## amorphous (SiO2)0.74(MgO)0.26
r²SCAN+rVV10 results
remark: a learned potential made the glass
material density: 2.421 g cm⁻³
Young's modulus E: 75.181 GPa
average cation coordination: 4.114
mean bond length ⟨d⟩: 1.732 angstrom
energy of formation: -2.956 eV/atom

## Ba2Ag2NpS5 [C2/m]
r²SCAN+rVV10 results
neptunium 5f band centre (filled states only, valence band top at zero): -1.02 eV
occupation n_3p per S atom: 5.0
sulfur 3p band centre (filled states only, valence band top at zero): -2.51 eV

## CuAlOTe [P4/nmm]
DFT-PBEsol results
mean atomic volume: 15.2 Å³ per atom

## Sc3AsS2 [P-3m1]
DFT-r2SCAN results
remark: metallic, and in good metals electrons carry most of the heat
κel at 300 K from the Wiedemann–Franz relation: 25 W/(m K)
Pugh ratio (K/G): 1.63
longitudinal wave speed cL: 6.66 km s⁻¹
sound velocity vT (shear mode): 3.87 km s⁻¹
Debye sound velocity vD: 4.29 km s⁻¹
Debye temperature TD: 482 K
κph,min: 1.1 W/(m K)

## Mg8HgCd3Zn4S16 [I-4m2]
r²SCANh results
calculated band-gap energy: 3.25 eV

## ScCd2BiO6 [R3], fixed ScZn2BiO6 cell
DFT-r2SCAN results
minimum optical phonon frequency ω_min at the Γ point (imaginary modes negative): 100.5 cm^-1
orientationally averaged electronic relative permittivity εr,∞: 4.701
polarization-averaged long-wavelength refractive index: 2.168
birefringence n∥ − n⊥ relative to the optic axis: -0.028

## amorphous (Ta2O5)0.46(SiO2)0.35(TiO2)0.19
r²SCAN+rVV10 results
remark: a learned potential made the glass
harmonic vibrational heat capacity per unit mass at 100 K: 0.146 J/g·K
harmonic vibrational heat capacity per unit mass at 150 K: 0.218 J/g·K
harmonic vibrational heat capacity per unit mass at 200 K: 0.275 J/g·K
harmonic vibrational heat capacity per unit mass at 250 K: 0.319 J/g·K
harmonic vibrational heat capacity per unit mass at 300 K: 0.354 J/g·K
harmonic vibrational heat capacity per unit mass at 400 K: 0.402 J/g·K

## IBrCl2 [P-1]
HSE06+D3 results
minimum optical phonon frequency ω_min at the Γ point (imaginary modes negative): 34.16 cm^-1

## BaSc2Te4 [Cmcm]
r²SCAN+rVV10 results
n-type DOS effective mass: 0.56 mₑ
300 K effective density of conduction-band states NC: 1.1e+19 per cm³
energy offset of the second conduction band from the first: 0.17 eV
hole effective mass: 0.56 mₑ
valence band DOS mass: 0.71 mₑ
effective density of states in the valence band at 300 K: 1.5e+19 per cm³

## In2TeO6 [P321]
first-order quasi-harmonic phonons in HSE06 (with r²SCAN's k-mesh correction) results
mean atomic volume at 300 K from the HSE06 hybrid functional with lattice vibrations included: 12.43 Å³ per atom
fraction of the positive contribution to thermal expansion canceled by modes with negative Grüneisen parameters at 300 K (HSE06): 0.00 %

## amorphous Si50K29Na21 oxide
r²SCAN+rVV10 results
remark: a learned potential made the glass
electronic dielectric constant: 2.22
static dielectric constant: 6.13

## Ba8NiNb7O28 [Cm]
HSEsol results
remark: the magnetic order is undecided
net spin moment: 0.11 μB per atom